{"compound": "Na₂CuAs(310) surface", "space_group": "Cmcm", "system": "outermost layer As, subsurface Na", "method": "r²SCAN", "outer atoms move out from slab middle (As) [Å]": -0.07}
{"compound": "EuAuSb", "space_group": "P63/mmc", "system": "(10-12) surface, ending in AuSb over 2 Eu", "method": "r2SCAN+rVV10", "outer atoms move out from slab middle (Au) [Å]": -0.50, "outer atoms move out from slab middle (Sb) [Å]": 0.09}
{"compound": "Ni(10-10) surface", "space_group": "P6₃/mmc", "system": "outermost layer Ni, subsurface 2 Ni", "method": "r²SCAN", "outer atoms move out from slab middle (Ni) [Å]": -0.14}
{"compound": "Ba₃GaS₄Br(100) surface", "space_group": "Pnma", "system": "outermost layer Br, subsurface S", "method": "r2SCAN+rVV10", "outer atoms move out from slab middle (Br) [Å]": 0.03}
{"compound": "Cu₃Sn(110) surface", "space_group": "Pm-3m", "system": "outermost layer half a layer of CuSn, subsurface 2 Cu", "method": "r²SCAN", "outer atoms move out from slab middle (Cu) [Å]": -0.23, "outer atoms move out from slab middle (Sn) [Å]": 0.04}
{"compound": "Y3Au2In", "space_group": "P4/mmm", "system": "(103) surface, ending in Y over YAu2In", "method": "r²SCAN", "outer atoms move out from slab middle (Y) [Å]": 0.08}
{"compound": "GdNi4B", "space_group": "P6/mmm", "system": "(10-11) surface, ending in half a plane of Gd over Ni", "method": "r²SCAN", "outer atoms move out from slab middle (Gd) [Å]": -0.01}
{"compound": "C8H8BF2LiN2O4", "space_group": "P21/m", "system": "(100) surface, ending in F (out of C2F) over B, O2F, 2 C, 2 H, 2 O, 2 H, 2 H, 2 C, Li, 2 C (out of C2F) and C2H2", "method": "r2SCAN+rVV10", "outer atoms move out from slab middle (F) [Å]": -0.01}
{"compound": "pyrite-type ZnO₂(100) surface", "system": "outermost layer O, subsurface Zn", "method": "r²SCAN", "outer atoms move out from slab middle (O) [Å]": 0.00}
{"compound": "Ti₂Ag(101) surface", "space_group": "I4/mmm", "system": "outermost layer half a layer of Ag, subsurface Ti", "method": "r²SCAN", "outer atoms move out from slab middle (Ag) [Å]": -0.06}
{"compound": "keatite (SiO2)", "space_group": "P43212", "system": "(101) surface, ending in SiO over O", "method": "r²SCAN", "outer atoms move out from slab middle (Si) [Å]": -0.46, "outer atoms move out from slab middle (O) [Å]": -0.23}
{"compound": "rankinite (Ca₃Si₂O₇)", "system": "(10-1) surface plane, outermost layer O, subsurface O, Ca and SiO", "method": "r²SCAN", "outer atoms move out from slab middle (O) [Å]": 0.04}
{"compound": "BaW₂O₆(001) surface", "space_group": "C2/m", "system": "outermost layer half a layer of Ba, subsurface 3 O", "method": "r2SCAN+U", "outer atoms move out from slab middle (Ba) [Å]": -0.45}
{"compound": "Ti₆C₃N₂(001) surface", "space_group": "C2/m", "system": "outermost layer half a layer of N, subsurface 3 Ti", "method": "r²SCAN", "outer atoms move out from slab middle (N) [Å]": -0.22}
{"compound": "θ-CuAl₂(100) surface", "space_group": "I4/mcm", "system": "outermost layer half a layer of Cu, subsurface Al", "method": "r²SCAN", "outer atoms move out from slab middle (Cu) [Å]": -0.34}
{"compound": "Ba₃Sn₂(105) surface", "space_group": "P4₃2₁2", "system": "outermost layer BaSn, subsurface Ba₂Sn", "method": "r²SCAN", "outer atoms move out from slab middle (Sn) [Å]": -0.37, "outer atoms move out from slab middle (Ba) [Å]": 0.12}